{"compound": "orthorhombic Mg14ZnMnO16", "space_group": "No. 47", "method": "r2SCAN+U", "hole mass (along a) [m_e]": 2.5, "hole mass (along b) [m_e]": 3.5}
{"compound": "orthorhombic Gd2TeO6", "space_group": "No. 19", "system": "155Gd nuclear gamma resonance (NGR) spectrum", "method": "r²SCAN", "mean isomer shift against a source in SmPd3 [mm/s]": 0.54}
{"compound": "Cd7SSe4Te2", "space_group": "R-3m", "method": "r²SCAN", "density [g/cm³]": 6.855, "mean distance to the nearest neighbour [Å]": 2.858, "lattice constant a [Å]": 4.069, "lattice constant c [Å]": 70.46, "mean distance from the Cd site to its 6 nearest neighbours [Å]": 2.889}
{"compound": "rhombohedral CoSbS2", "space_group": "No. 166", "method": "r²SCAN", "resistivity times mean free path along worst axis [×10⁻¹⁶ Ω m²]": 193}
{"compound": "Ta2WMo3", "space_group": "Cmmm", "method": "r²SCAN", "mean Bader charge (Ta) [e]": 0.61, "mean Bader charge (W) [e]": -0.17, "mean Bader charge (Mo) [e]": -0.35}
{"compound": "tetragonal Ag2Au9Sb", "space_group": "No. 123", "method": "r²SCAN", "electrons per atom (filled shells, Ag 4d)": 9.9, "band centre from the Fermi level (filled shells, Ag 4d) [eV]": -4.56, "electrons per atom (filled shells, Au 5d)": 9.8, "band centre from the Fermi level (filled shells, Au 5d) [eV]": -4.34, "electrons per atom (filled shells, Sb 5s)": 1.9, "band centre from the Fermi level (filled shells, Sb 5s) [eV]": -9.32}
{"compound": "La2O2Se", "space_group": "P-3m1", "system": "O on Se's site, in the growth that favours it most", "method": "r2SCAN with HSE06 band edges", "remark": "further charges may be stable", "formation energy with Fermi level in mid gap [eV]": 0.72}
{"compound": "monoclinic BiRhRuO6", "space_group": "No. 11", "method": "r2SCAN+rVV10", "energy of formation [eV/atom]": -1.13}
{"compound": "tetragonal Sr2Cu3GaAl4", "space_group": "No. 115", "method": "r²SCAN", "permittivity at 633 nm (ε1)": -6.0, "permittivity at 633 nm (ε2)": 18}
{"compound": "monoclinic Sc2Cr4Ni3C3", "space_group": "No. 15", "method": "r²SCAN", "magnetisation [T]": 0.57, "spin polarisation at Fermi level [%]": 12}
{"compound": "monoclinic AlVO4", "space_group": "No. 12", "system": "Va(O) defect, on the 4i (0.14, 0, 0.01) site", "method": "DD-RSH-CAM", "remark": "further charges may be stable", "transition level above valence band (+2/+1) [eV]": 2.17, "transition level below conduction band (+2/+1) [eV]": 2.90}
{"compound": "monoclinic Sr4Ta2O9", "space_group": "No. 14", "method": "r²SCAN", "mean Bader charge (Sr) [e]": 1.62, "mean Bader charge (Ta) [e]": 2.96, "mean Bader charge (O) [e]": -1.38}
{"compound": "Sr4CoSbO8", "space_group": "Cmmm", "system": "at 300 K", "method": "r2SCAN+U", "median free path (heat carriers) [nm]": 2.3, "median speed (heat carriers) [km/s]": 2.8, "median lifetime (heat carriers) [ps]": 1.0}
{"compound": "monoclinic InAl2P3", "space_group": "No. 12", "system": "1 GPa", "method": "TM", "remark": "doubtful", "mean electron mass [m_e]": 0.24}
{"compound": "tetragonal Sr3TiO5", "space_group": "No. 140", "method": "HSE06", "calculated band gap [eV]": 4.60}
{"compound": "tetragonal TaSiAs", "space_group": "No. 129", "system": "Cu as a dilute alloying solute", "method": "r²SCAN", "remark": "it replaces Si; with a chemical potential of -0.37 eV for the replaced atom", "heat of solution from its element [eV]": 0.23}
{"compound": "amorphous HfSiO4", "system": "Ce on Si's site", "method": "HSE06", "remark": "this method failed its lab check; a learned potential made the glass; the carrier often lies away from the defect", "standard deviation over sites of the transition level above valence band (+1/0) [eV]": 0.16}
{"compound": "Sr2MgPd4P3", "space_group": "P-4m2", "method": "r²SCAN", "colour CIELAB (L*)": 76, "colour CIELAB (a*)": -7, "colour CIELAB (b*)": 22, "colour CIELAB (C*)": 23}
{"compound": "tetragonal Sr2Ni4GeP3", "space_group": "No. 115", "method": "r²SCAN", "bulk modulus [GPa]": 109}
{"compound": "Ba2LaAg5Se6", "space_group": "C2/m", "method": "r²SCAN", "shear modulus [GPa]": 20, "Young's modulus [GPa]": 52}
{"compound": "orthorhombic Fe4Ni5", "space_group": "No. 71", "method": "r²SCAN", "site moments (Fe) [μB]": 2.99}
{"compound": "tetragonal Hf3Te2(001) on an orthorhombic La3TaO7(001) substrate", "method": "r2SCAN+rVV10", "remark": "this method failed a lab check: work of separation", "work of separation [J/m²]": 0.39}
{"compound": "trigonal Fe2Mn", "space_group": "No. 164", "method": "MEAM (force field)", "shear modulus (Hill average) [GPa]": 77.25, "Young's modulus (Hill average) [GPa]": 197.3, "elastic constant C11 [GPa]": 259.5, "elastic constant C12 [GPa]": 79.31, "elastic constant C13 [GPa]": 83.79, "elastic constant C33 [GPa]": 318.9}
{"compound": "bixbyite Y2O3", "method": "r2SCANh", "energy of formation [eV/atom]": -3.89, "lab value": "formation enthalpy = -1905.3 kJ/mol, or -3.9494 eV/atom (298 K)"}
{"compound": "hexagonal SmRhIn(10-10)", "space_group": "No. 189", "system": "Sm-terminated, with Rh beneath", "method": "r²SCAN", "outer atoms move out from slab middle (Sm) [Å]": -0.22}
{"compound": "orthorhombic SrAg2SnS4", "space_group": "No. 23", "system": "n-type carriers", "method": "HSE06 + spin-orbit coupling", "Seebeck coefficient at 300 K (doping 1e+18 per cm³) [μV/K]": -340, "Seebeck coefficient at 300 K (doping 1e+19 per cm³) [μV/K]": -158, "Seebeck coefficient at 300 K (doping 1e+20 per cm³) [μV/K]": -44}
{"compound": "rhombohedral NaBa3PdO6", "space_group": "No. 167", "method": "r²SCAN", "rms displacement at 298 K (Na, c) [Å]": 0.090, "rms displacement at 298 K (Na, perpendicular to c) [Å]": 0.107, "rms displacement at 298 K (Ba, c) [Å]": 0.085, "rms displacement at 298 K (Ba, perpendicular to c) [Å]": 0.083, "rms displacement at 298 K (Pd, c) [Å]": 0.063, "rms displacement at 298 K (Pd, perpendicular to c) [Å]": 0.063}
{"compound": "body-centered tetragonal In(110) on a cubic RbI(100) substrate, lattice match 2", "method": "r2SCAN+rVV10", "shortest distance across [Å]": 3.39, "interface dipole [eV]": 0.595}
{"compound": "orthorhombic Ti3Nb2B6", "space_group": "No. 65", "method": "r²SCAN", "elastic constant (C11) [GPa]": 554, "elastic constant (C12) [GPa]": 101, "elastic constant (C13) [GPa]": 140, "elastic constant (C22) [GPa]": 513, "elastic constant (C23) [GPa]": 119, "elastic constant (C33) [GPa]": 452}
{"compound": "open-framework Si (Si24)", "system": "n-type carriers", "method": "r2SCAN + spin-orbit coupling", "remark": "The undoped crystal's own electrons and holes change the coefficient by 10 μV/K or more up to 10¹⁹ per cm³ at 900 K, and the second set's often at heavier doping and lower temperature too. Those values hang on the gap, and on giving electrons and holes the same relaxation time. r2SCAN usually makes a gap too narrow. HSE06 gives these bands a gap of 1.03 eV", "Seebeck coefficient at 600 K (doping 1e+18 per cm³) [μV/K]": -593, "Seebeck coefficient at 600 K (doping 1e+19 per cm³) [μV/K]": -401, "Seebeck coefficient at 600 K (doping 1e+20 per cm³) [μV/K]": -208, "Seebeck coefficient at 600 K (doping 1e+21 per cm³) [μV/K]": -65}
{"compound": "TiCu6Zn5", "space_group": "Cmmm", "method": "r²SCAN", "absorption of a small sphere in water (400 to 700 nm) [μm²/μm³]": 13, "absorption of a small sphere in water (700 to 1350 nm) [μm²/μm³]": 3.8}
{"compound": "amorphous Si71Mg29 oxide", "method": "r2SCAN+rVV10", "remark": "a learned potential made the glass", "mean Born charge (Mg) [e]": 2.02, "mean Born charge (O) [e]": -1.65, "mean Born charge (Si) [e]": 3.15}